Crystal	Symmetry	System	Theory	Remark	Result
Fe2As2N3Br3	P1	on the lattice of Fe2P2N3Br3	rVV10	doubtful	directionally averaged hole effective mass (harmonic mean) 1.313 m₀
BeMgO2	I-42d	-	DFT (PBEsol)	-	directionally averaged hole effective mass (harmonic mean) 1.047 m₀
BaZnOSe	Cmcm	-	EV93	-	directionally averaged hole effective mass (harmonic mean) 0.667 m₀
HgBe2Te3	Imm2	-	r2SCAN meta-GGA	-	directionally averaged hole effective mass (harmonic mean) 0.316 m₀; G_Hill 29.40 GPa; E_VRH 74.28 GPa; Poisson's ratio (Hill) 0.263; longitudinal wave velocity of the polycrystalline aggregate 3.800 km/s